DFT results

1. CdO4Sr3 (#221): r2SCAN meta-GGA cell volume 129.1 Å³, number of atoms in the cell 8, volume per atom 16.13 Å³
2. CdCu2HfSe4 (#1): r2SCAN meta-GGA cell volume (Z = 2) 393.0 Å³
3. Na2NbO6Ta (#148): DFT-LDA cell volume (hexagonal axes) 345.3 Å³, number of atoms in the cell 30
4. Pd4Pt5Ru (#123): PET-OMAD-S (machine-learned potential) cell volume 145.9 Å³, number of atoms in the cell 10
5. Mg4ZnTe5 (R3m): r2SCAN meta-GGA cell volume (hexagonal axes) 981.4 Å³, number of formula units Z 3
6. Ti3VNi2 (Pmma): r2SCAN meta-GGA cell volume (Z = 2) 168.7 Å³, volume per atom 14.06 Å³
7. N4Ta2VW (#156): r2SCAN meta-GGA cell volume 80.77 Å³, number of formula units Z 1, volume per atom 10.10 Å³
8. NaTl4Br3I2 (C2/m): rev-vdW-DF2 cell volume 758.5 Å³, number of formula units Z 2, volume per atom 37.93 Å³
9. B2CoHoNi2 (#65): r2SCAN meta-GGA cell volume 129.1 Å³, number of formula units Z 2
10. In3Li3Ni2O8 (#5): r2SCAN+U cell volume 329.6 Å³, number of formula units Z 2
11. CGe5PbSi4Sn (#146): PET-MAD-S 1.6 (machine-learned potential) cell volume (hexagonal axes) 771.7 Å³, number of atoms in the cell 36, volume per atom 21.44 Å³
12. HfP2Zn (#160): LAK cell volume (hexagonal axes, Z = 3) 283.1 Å³, volume per atom 23.59 Å³
13. F6SrTi (#225): SevenNet-0 (machine-learned potential) cell volume 643.0 Å³, number of atoms in the cell 32
14. Bi7PbRu4 (#8): r2SCAN meta-GGA cell volume 579.4 Å³, number of formula units Z 2
15. LaO2ScSe (#63): DFT (PBEsol) cell volume (20 atoms) 350.6 Å³
16. InSbO4 (P2/c): HSE06 hybrid DFT cell volume 144.2 Å³, number of formula units Z 2, volume per atom 12.02 Å³
17. BrF4K (#140): r2SCAN meta-GGA cell volume (24 atoms) 417.1 Å³
18. Sr3Ni4 (C2/m): r2SCAN+rVV10 cell volume (28 atoms) 743.7 Å³
19. MgO6Sb2Ti (#146): r2SCAN+rVV10 cell volume (hexagonal axes) 448.8 Å³, number of formula units Z 3, volume per atom 14.96 Å³
20. CdSSeZn (#160): DFT (PBE) cell volume (hexagonal axes) 297.8 Å³, number of atoms in the cell 12, volume per atom 24.81 Å³
21. AtBa2ClH2 (#99): DFT (PBEsol) cell volume 161.7 Å³, number of formula units Z 1
22. HfN6Y4Zr (#12): HSEsol cell volume (24 atoms) 314.9 Å³, volume per atom 13.12 Å³
23. SrCaCd2 (Fm-3m): r2SCAN meta-GGA cell volume (16 atoms) 487.0 Å³
24. AlSc3 (#221): DFT-LDA cell volume (Z = 1) 80.42 Å³